{"compound": "GeSiSe3", "space_group": "P-31m", "system": "T/K = 600", "method": "r²SCAN+rVV10", "remark": "metallic, and in good metals electrons carry most of the heat; the lattice part leaves out scattering by electrons, so may be too high", "κ_lat [W/mK]": 1.4, "lattice thermal conductivity κ_l in the absence of isotopic disorder [W/mK]": 1.4, "κ_L at 100 nm grain size [W/mK]": 1.1, "lattice contribution to the thermal diffusivity [mm²/s]": 0.78, "ρc_v [MJ/(m³ K)]": 1.74, "heat-capacity-weighted relative anharmonic linewidth (% of phonon frequency)": 6.3}
{"compound": "BeZnGe2As4", "space_group": "I-42m", "system": "C on As's site", "method": "HSE06 hybrid DFT", "acceptor level (0/-) above E_v [eV]": 0.02, "acceptor level (0/-) below E_c [eV]": 0.44}